- Ba5Si2N6 [C2/c]: r2SCAN shifted to the HSE06 gap computed absorption edge offset above Eg 0.49 eV, direct absorption edge (α = 10 μm⁻¹) 2.87 eV, coefficient of direct absorption for 589 nm light 0.028 per μm, theoretical maximum power conversion efficiency of a 0.5 μm thick solar cell from direct absorption 11.7 %
- AgGaTe2(101) [I-42d] grown on V2O5(001) [P21/m]: r2SCAN+rVV10 work of separation W_sep 0.313 J m⁻², d_min (film–substrate) 1.94 Å, interface dipole barrier -1.97 eV
- NaGdCoWO6 [P21]: a learned potential, on slabs that it relaxed and DFT didn't average surface energy of the equilibrium crystal shape from slabs relaxed with a machine-learned potential rather than DFT 1.19 J m⁻², area fraction of the dominant facet family in the Wulff shape (MLIP-relaxed slabs, no DFT relaxation) 29 %, flatness of the Wulff polyhedron based on surface slabs relaxed only with a machine-learned force field 1.36, elongation of the Wulff construction from slabs optimized with a machine learning interatomic potential but not with DFT 1.1, sphericity of the equilibrium crystal shape from slabs relaxed with a machine-learning potential rather than DFT 0.93
- Fe2Ni3Rh3 [Pmmm]: DFT-r2SCAN computed energy gap 0.00 eV
- Y5Se5S2 [C2/m]: r2SCAN+rVV10 elastic tensor component C44 26.3 GPa, elastic tensor component C55 35.4 GPa, elastic tensor component C66 55.6 GPa, elastic tensor component C15 -6.0 GPa, elastic tensor component C25 -1.5 GPa, elastic tensor component C35 -3.3 GPa
- NaLi2US4 [I-4m2]: DFT-r2SCAN Bader volume averaged over Na sites 8.2 Å3, Bader volume averaged over Li sites 4.0 Å3, Bader volume averaged over U sites 18.5 Å3, Bader volume averaged over S sites 31.3 Å3
- LaCuTa2O7Cl [P4/mmm]: SevenNet-l3i5 (machine-learned potential) average volume per atom 15.0 Å3/atom
- CaCuP2(100) surface [Cmcm], 10.2 Å thick film: TM computed energy gap 0.00 eV
- BaSnS2 [P21/c]: r2SCAN and r2SCAN+rVV10 high-frequency dielectric constant 6.47, lattice contribution to the static dielectric constant 8.73, refractive index (RI) 2.54, birefringence 0.114, R (below Eg) 0.190, αe 17.8 Å³ per formula unit
- SrPbGa4O8 [Imm2]: r2SCAN shifted to the HSE06 gap with spin–orbit coupling refractive index in the long-wavelength limit 1.90, high-frequency dielectric constant 3.62, refractive index n (λ = 589 nm) 1.96, optical birefringence (λ → ∞) 0.028, Δn(589 nm) 0.040, Abbe no. 24
- marcasite-type RuSb2: DFT-r2SCAN (remark: without LO-TO splitting) maximum zone-center phonon frequency (no LO-TO splitting) 244 1/cm
- ZnS(10-10) [P63mc] grown on GdTaO4(11-1) [P2/c]: r2SCAN+rVV10 work of separation W_sep 0.749 J m⁻², d_min (film–substrate) 1.94 Å, interface dipole barrier 0.730 eV
- Hg5ZnS4TeSe [Pm]: DFT (LDA) computed energy gap 0.00 eV
- β-Al0.5Ga1.5O3/β-Al1.5In0.5O3 (substrate: β-Al0.5Ga1.5O3(010)): a dielectric-dependent hybrid with spin–orbit coupling (remark: this method failed a lab check: barrier for holes) valence-band edge of β-Al0.5Ga1.5O3 above that of β-Al1.5In0.5O3 0.292 eV
- La8Co3Rh [Cm]: DFT-r2SCAN Vzz(Rh) 3.47 ×10²¹ V/m², electric field gradient asymmetry η at the rhodium nucleus 0.09
- MnPtCo3Ni3 [Amm2]: rMS-RPBEl computed energy gap 0.00 eV
- PtAuIn4 [P4/mmm]: DFT-r2SCAN computed energy gap 0.00 eV
- Ca2La3Sn3 [P63/mcm], 119Sn Mössbauer spectrum: DFT-r2SCAN Sn isomer shift δ (vs. CaSnO3 or SnO2) 1.86 mm/s, quadrupole splitting ΔEQ of Sn -0.80 mm/s, Vzz(Sn) 9.12 ×10²¹ V/m², electric field gradient asymmetry η at the tin nucleus 0.59
- Zn2FeH6 [Fm-3m]: B3LYP computed lowest direct band-gap energy E_dir 4.374 eV
- Mn2F7 [P-1]: r2SCAN+U+rVV10 TMF 55 K, Curie–Weiss temperature 18 K, bandwidth of spin-wave excitations 13 meV, maximum spin-wave velocity 0.93 km s⁻¹
- ReTe2 [P-1]: r2SCAN+rVV10 number of electrons in occupied 5d states per Re atom 6.1, DOS-weighted average of E − E_VBM over occupied Re 5d states -2.86 eV, number of electrons in occupied 5s states per Te atom 1.8, DOS-weighted average of E − E_VBM over occupied Te 5s states -11.68 eV, number of electrons in occupied 5p states per Te atom 4.1, DOS-weighted average of E − E_VBM over occupied Te 5p states -3.55 eV
- C15H10Cl4N2O5 [P-1]: r2SCAN+rVV10 Bader volume averaged over C sites 8.7 Å3, Bader volume averaged over H sites 4.2 Å3, Bader volume averaged over O sites 17.5 Å3, Bader volume averaged over N sites 13.7 Å3, Bader volume averaged over Cl sites 28.9 Å3
- Sr2PbMnO6 [P21/c]: r2SCAN+U shifted to the HSE06 gap computed absorption edge offset above Eg 0.56 eV, direct absorption edge (α = 10 μm⁻¹) 2.49 eV, coefficient of direct absorption for 589 nm light 0.60 per μm, theoretical maximum power conversion efficiency of a 0.5 μm thick solar cell from direct absorption 14.4 %
- ScPo(10-12) surface [P63/mmc]: DFT-r2SCAN surface energy 0.62 J m⁻²
- IrPdSn4 [P4/mmm]: DFT-r2SCAN volume-normalized absorption cross section of a small nanosphere in water (400–700 nm) 15 μm²/μm³, volume-normalized absorption cross section of a small nanosphere in water (700–1350 nm) 6.2 μm²/μm³
- MgNiO2 [P4/mmm], at 600 K: r2SCAN+U force from third-order IFCs as % of that from second-order IFCs at classical thermal displacements 21, four-phonon percentage of the total scattering rate of heat-carrying phonons 15, percentage contribution of tunneling to thermal conductivity 2
- Ba2YS3 [C2/m], at 300 K: r2SCAN+rVV10 wavenumber below which modes carry 50% of the heat in a polycrystal with 100 nm grains 58 1/cm, wavenumber below which modes carry 90% of the heat in a polycrystal with 100 nm grains 97 1/cm
- ullmannite-type PdSbTe: DFT-r2SCAN number of electrons in occupied 5s states per Te atom 1.8, occupied Te 5s band center relative to the Fermi level -11.86 eV, number of electrons in occupied 5p states per Te atom 4.2, occupied Te 5p band center relative to the Fermi level -3.58 eV
- Zn3Al [C2/m]: DFT-r2SCAN avg. Bader charge (Zn) -0.23 e, avg. Bader charge (Al) 0.70 e
- MgCd3S4 [Pmn21]: DFT-HSE06 computed minimum direct band gap 2.79 eV
- Zn7P10 [Fdd2], Zn vacancy, site 16b at 0.11 0.29 0.67, in the growth that favours it most: r2SCAN with HSE06 band edges (remark: further charges may be stable) energy of formation for net charge -1 with the electron chemical potential at the VBM 2.67 eV, energy of formation for net charge -2 with the electron chemical potential at the VBM 3.57 eV
- PdAg2Zn5 [I4/mmm]: DFT-r2SCAN interband part of Im ε(ω) at a photon energy of 0.5 eV 62, interband part of Im ε(ω) at a photon energy of 0.75 eV 30, interband part of Im ε(ω) at a photon energy of 1 eV 17, interband part of Im ε(ω) at a photon energy of 1.25 eV 9.5, interband part of Im ε(ω) at a photon energy of 1.5 eV 7.7, interband part of Im ε(ω) at a photon energy of 2 eV 11